Simulation summary

r²SCAN+rVV10 gives tetragonal Sn₃SbTe₂ (space group I4mm) a reflectance (450 nm) of 74 %, a reflectance (550 nm) of 70 %, a reflectance (633 nm) of 77 % and a reflectance (650 nm) of 77 %. DFT (r2SCAN) predicts that K3Tl2O4 (space group C2/c) has a reflectance (450 nm) of 13 %, a reflectance (550 nm) of 9 %, a reflectance (633 nm) of 10 % and a reflectance (650 nm) of 10 %.